Calculated properties

Pu₂CuBa₃O₉ (C2/m) / r2SCAN / Cu-projected spin moment magnitude from a calculation with spin-orbit coupling: 0.63 μ_B / Pu-projected spin moment magnitude from a calculation with spin-orbit coupling: 2.59 μ_B
ScNi2Si2 (I4/mmm), (001) surface, ending in half a plane of Sc over Si / r2SCAN / direction-averaged surface stress (tensile positive): 0.9 N/m